Computed values

Q: What does DFT (PBEsol) give for Rh6MnTa (space group P4/mmm)?
A: The unit cell volume (8 atoms) is 110.3 Å³.

Q: What does r2SCAN meta-GGA give for Lu2O2S (space group P-3m1)?
A: The unit cell volume is 77.50 Å³, the number of formula units Z is 1 and the volume per atom is 15.50 Å³.

Task: estimate the PET-OMat-S (machine-learned potential) result for In2CoHf6 (space group P-62m).
Answer: unit cell volume 188.2 Å³ and number of formula units Z 1

Q: What does DFT-LDA give for MoCo2CuAl4 (space group R-3m)?
A: The unit cell volume (hexagonal axes) is 296.2 Å³ and the number of formula units Z is 3.

Q: What does PET-MAD-S 1.6 (machine-learned potential) give for molybdenum hemicarbide (space group P-3m1)?
A: The unit cell volume (3 atoms) is 37.69 Å³ and the volume per atom is 12.56 Å³.

Q: What does HSE06 hybrid DFT give for SnBaK2I6 (space group R3)?
A: The unit cell volume (hexagonal axes) is 1489 Å³, the number of formula units Z is 3 and the volume per atom is 49.64 Å³.

Q: What does rVV10 give for F (space group R-3m) (remark: doubtful: two programs disagree under rVV10)?
A: The unit cell volume (hexagonal axes, 6 atoms) is 85.20 Å³ and the volume per atom is 14.20 Å³.

Q: What does r2SCAN meta-GGA give for InZn2AgSe4 (space group Pm)?
A: The unit cell volume (8 atoms) is 202.2 Å³.

Task: estimate the DFT-LDA result for Zn3SSe2 (space group P-3m1).
Answer: unit cell volume (Z = 1) 102.4 Å³ and volume per atom 17.06 Å³

Task: estimate the r2SCAN meta-GGA result for CsCl-type GaNi.
Answer: unit cell volume 23.83 Å³ and number of atoms in the cell 2

Q: What does DFT (PBEsol) give for AlGaInN3 (space group Imm2)?
A: The unit cell volume is 147.6 Å³, the number of formula units Z is 2 and the volume per atom is 12.30 Å³.

Q: What does DFT (PBEsol) give for MgPb3O (space group Pm-3m)?
A: The unit cell volume (5 atoms) is 122.3 Å³.

Q: What does DFT (PBEsol) give for MnP-type nickel monosilicide (space group Pnma)?
A: The unit cell volume (Z = 4) is 94.60 Å³.

Q: What does PBEsol+D3(BJ) give for Cd4STe3 (space group R3m)?
A: The unit cell volume (hexagonal axes) is 734.5 Å³, the number of formula units Z is 3 and the volume per atom is 30.60 Å³.

Task: estimate the DFT (PBEsol) result for MgZn2S3 (space group P3m1).
Answer: unit cell volume 121.3 Å³ and number of atoms in the cell 6

Task: estimate the HSE06+D3 result for BaTh2Se5 (space group I4/mcm).
Answer: unit cell volume 854.7 Å³ and number of formula units Z 4

Q: What does HSE06 hybrid DFT give for AgLiAl2Se4 (space group I-4)?
A: The unit cell volume is 383.9 Å³, the number of formula units Z is 2 and the volume per atom is 24.00 Å³.

Task: estimate the r2SCAN meta-GGA result for Cd2SeTe (space group P4/mmm).
Answer: unit cell volume (4 atoms) 103.0 Å³

Task: estimate the PET-OMAD-S+D3(BJ) (machine-learned potential) result for PI3 (space group R-3).
Answer: unit cell volume (hexagonal axes, Z = 6) 741.1 Å³

Task: estimate the HSE06+D3 result for xenon (space group Im-3m).
Answer: unit cell volume 145.2 Å³, number of atoms in the cell 2 and volume per atom 72.62 Å³

Q: What does r2SCAN meta-GGA give for ZnWTi2 (space group P4/mmm)?
A: The unit cell volume is 61.92 Å³ and the number of formula units Z is 1.

Task: estimate the r2SCAN+D3(BJ) result for Lu6WO12 (space group R-3).
Answer: unit cell volume (hexagonal axes, Z = 3) 721.7 Å³ and volume per atom 12.66 Å³

Q: What does r2SCAN meta-GGA give for RhHfP (space group Pnma)?
A: The unit cell volume is 179.3 Å³, the number of atoms in the cell is 12 and the volume per atom is 14.94 Å³.

Task: estimate the DFT (PBEsol) result for Hg2MgLi4Ge (space group R3m).
Answer: unit cell volume (hexagonal axes, 24 atoms) 411.3 Å³